DFT (r2SCAN) predicts that Sn<sub>9</sub>Si<sub>2</sub>C (P3m1, No. 156) (under uniaxial strain of -0.8% in the [1-100] direction) has a density of states within about 0.4 eV of the Fermi level of 0.185 states/eV per atom, an energy relative to the unstrained cell of 0.514 meV/atom and a uniaxial stress, positive in tension of -0.606 GPa.

DFT (PBEsol) predicts that ordered W<sub>0.25</sub>Mo<sub>0.75</sub>P<sub>1.5</sub>Sb<sub>0.5</sub> (Cm, No. 8) has a density of states within about 0.4 eV of the Fermi level of 0.222 states/eV per atom, a shear modulus (Hill average) of 112.3 GPa, a Young's modulus (Hill average) of 276.0 GPa, a highest zone-centre vibration of the computed cell of 458.1 cm⁻¹, a Poisson's ratio (Hill average) of 0.229 and a longitudinal speed of sound in a polycrystal of 6.403 km/s.

vdW-DF-cx gives NbWPt<sub>2</sub>Te<sub>8</sub> (Pmm2, No. 25) a density of states within about 0.4 eV of the Fermi level of 0.489 states/eV per atom.

optB86b-vdW predicts that ZrNbMoN3 (P-3m1) has a density of states within about 0.4 eV of the Fermi level of 0.420 states/eV per atom.

DFT (r2SCAN) predicts that Hf3Ti3Ni4Zn2 (I4mm) (I4mm order with 78% unlike pairs) has a density of states within about 0.4 eV of the Fermi level of 1.085 states/eV per atom and an energy relative to the I4/mmm order with 100% unlike pairs of 2.442 meV/atom.

hybrid DFT (HSE06) predicts that a substitutional Ag impurity at the Mg site (next to 3 Mg, 1 Pd and 3 Rh) in Mg<sub>6</sub>Rh<sub>2</sub>Pd (P-3m1, No. 164) (1 of 24 replaced) has a density of states within about 0.4 eV of the Fermi level of 0.229 states/eV per atom.

r²SCAN+SOC predicts that a substitutional Ta impurity at the Y site in Y<sub>2</sub>Pd<sub>6</sub>P<sub>3</sub> (P31m, No. 157) (1 of 6 replaced) has a density of states within about 0.4 eV of the Fermi level of 0.440 states/eV per atom.

hybrid DFT (HSE06) gives Sb substituting for Se (next to 3 Cr and 1 Mn) in AgCr4MnSe8 (I-4m2) (1 in 16) a density of states within about 0.4 eV of the Fermi level of 0.185 states/eV per atom, a spin polarisation near the Fermi level of 43.55 %, a net spin moment of the cell of 31.06 μB and a largest spin moment on one atom of 4.447 μB.

DFT (PBEsol) gives a substitutional Ni impurity at the Pt site in Ta<sub>5</sub>VPt<sub>2</sub> (P-4m2, No. 115) (1 of 8 replaced) a density of states within about 0.4 eV of the Fermi level of 1.035 states/eV per atom, a spin polarisation near the Fermi level of 3.96 %, a net spin moment of the cell of 1.929 μB and a largest spin moment on one atom of 0.386 μB.

LDA (VWN) predicts that a substitutional Si impurity at the Pt site in Cu3Au-type MnPt<sub>3</sub> (1 of 24 replaced) (remark: doubtful) has a density of states within about 0.4 eV of the Fermi level of 0.703 states/eV per atom.

rev-vdW-DF2 predicts that VW<sub>3</sub>S<sub>2</sub>Se<sub>6</sub> (P-6m2, No. 187) has a density of states within about 0.4 eV of the Fermi level of 0.146 states/eV per atom, a spin polarisation near the Fermi level of -6.75 % and a largest spin moment on one atom of 0.816 μB.

DFT (PBEsol) gives GeSi<sub>12</sub>C (R3m, No. 160) a density of states within about 0.4 eV of the Fermi level of 0.074 states/eV per atom.

r²SCAN+rVV10 gives As substituting for Ge in MnGaGe (P4/nmm) (1 in 8) a density of states within about 0.4 eV of the Fermi level of 0.440 states/eV per atom, a spin polarisation near the Fermi level of -24.80 %, a net spin moment of the cell of 25.5 μB and a largest spin moment on one atom of 3.417 μB.

DFT (PBEsol) gives CaRuPb<sub>2</sub>O<sub>6</sub> (R-3, No. 148) (R-3 ordered phase, 50% dissimilar pairs) a density of states within about 0.4 eV of the Fermi level of 0.384 states/eV per atom, a spin polarisation near the Fermi level of 21.17 %, a largest spin moment on one atom of 1.108 μB and an energy relative to the R-3 order with 57% unlike pairs of 64.93 meV/atom.

hybrid DFT (HSE06) predicts that a neutral Sc-on-Y antisite in YSc2Pd4In (R-3m) (32-atom cell) has a density of states within about 0.4 eV of the Fermi level of 0.469 states/eV per atom.

TASK gives MnGa (I-4m2) (remark: not the ground state) a density of states within about 0.4 eV of the Fermi level of 0.482 states/eV per atom and a largest spin moment on one atom of 3.617 μB.